Computed values

crystal  symmetry  theory  result
LaYP2  P4/mmm  DFT (PBEsol)  unit cell volume (4 atoms) 97.62 Å³
Ta2VRu3Co3Pt3  P-1  DFT (PBEsol)  volume of the conventional unit cell (Z = 1) 160.8 Å³
Cs2PbBiAs  C2/m  DFT (r2SCAN)  unit cell volume 938.6 Å³; number of atoms in the cell 20
Mn2Pd3Au3  Immm  DFT (r2SCAN)  unit-cell volume 255.8 Å³; number of atoms in the cell 16; volume per atom 15.99 Å³